First-principles data

Compound  Space group  Method  Result
CuCoS4  P2_1/c, No. 14  r2SCAN  Js 0.054 T; spin polarization at EF 57 %
Sc12Fe6Al  Im-3  r2SCAN  Js 0.26 T; spin polarization at EF -19 %
BaRhPF  P4/nmm, No. 129  r2SCAN  Js 0.056 T; spin polarization at EF 25 %
Zr3Au2  P4/mmm, No. 123  r2SCAN  Js 0.034 T; spin polarization at EF 7 %
BiCrO4  P2/c, No. 13  r²SCAN+U+rVV10  Js 0.13 T; spin polarization at EF 96 %
V6Ni7  R-3m, No. 166  r2SCAN  Js 0.28 T; spin polarization at EF 27 %
Li2EuGeO4  I-42m, No. 121  r2SCAN  Js 0.88 T
SrPuGe  P4/nmm, No. 129  r2SCAN  Js 0.79 T; spin polarization at EF 100 %
Hf3Co2Cu  P4/mmm, No. 123  r2SCAN  Js 0.17 T; spin polarization at EF 30 %
SrLaSi2  Amm2, No. 38  r2SCAN  Js 0.067 T; spin polarization at EF 6 %
AgPuH2Br8  P-1, No. 2  r²SCAN+rVV10  Js 0.10 T
CoZn3  I4/mmm  r2SCAN  Js 0.24 T; spin polarization at EF 53 %
La2CoGeN  P2_1/m, No. 11  r2SCAN  Js 0.16 T; spin polarization at EF -51 %
HfZrMo  I4mm, No. 107  r2SCAN  Js 0.14 T; spin polarization at EF 11 %
BaBiOsO6  P312  r2SCAN  Js 0.077 T; spin polarization at EF 100 %
GaTa2V2Se8  Imm2  r2SCAN  Js 0.041 T
Hf4Co7Si6  Im-3m, No. 229  r2SCAN  Js 0.044 T; spin polarization at EF 57 %
Pd4Ag  Immm  r2SCAN  Js 0.18 T; spin polarization at EF -63 %
Co3PdSb12  R-3, No. 148  r2SCAN  Js 0.025 T; spin polarization at EF 43 %
Cs2MgU2S6  C2/m, No. 12  r²SCAN+rVV10  Js 0.14 T; spin polarization at EF 100 %
BaYBi  I4/mmm, No. 139  r²SCAN+rVV10  Js 0.11 T; spin polarization at EF 55 %
Y6CoSb2  P-62m  r²SCAN+rVV10  Js 0.17 T; spin polarization at EF 33 %
RbPuSn2F8  P2/m, No. 10  r²SCAN+rVV10  Js 0.28 T
Zr3Mn2Fe  P4/mmm, No. 123  r2SCAN  Js 0.65 T; spin polarization at EF -29 %